DFT results

According to r2SCAN+rVV10, Cd3SeS2 in P-3m1 has a unit cell volume (12 atoms) of 250.2 Å³ and a volume per atom of 20.85 Å³.
According to optB88-vdW, B2 FeCo in Pm-3m has a cell volume V (2 atoms) of 23.02 Å³.
According to GGA-PBEsol, Y3TiN4 in Pm-3m has a unit cell volume (Z = 1) of 104.4 Å³.
According to GGA-PBE, K4ZnAsP in R3m has a volume of the conventional unit cell (hexagonal axes, Z = 3) of 760.3 Å³.
At the HSE06 level, RhCuAl6 in Fm-3m shows a cell volume (Z = 4) of 470.0 Å³.
According to OFR2, YCu3Ga2 in Cmmm has a unit cell volume (Z = 2) of 181.8 Å³.
According to r²SCAN, BeZnTe2 in Pna21 has a cell volume V (16 atoms) of 407.2 Å³.
At the PBEsol0 level, KNaO6At2 in R3 shows a conventional cell volume (hexagonal axes) of 468.3 Å³, a number of formula units Z of 3 and a volume per atom of 15.61 Å³.
At the r2SCAN+U+rVV10 level, CuNi4O5 in P-1 shows a cell volume of 91.30 Å³ and a number of atoms in the cell of 10.
At the r2SCAN+rVV10 level, Y2CdTe4 in Imma shows a cell volume (28 atoms) of 913.6 Å³.
At the r2SCAN+rVV10 level, Cu18Zn2O15 in C2 shows a volume of the conventional unit cell of 1656 Å³ and a number of formula units Z of 4.
At the HSE06 level, Ag6Si in P4/mmm shows a unit cell volume of 126.6 Å³ and a number of atoms in the cell of 7.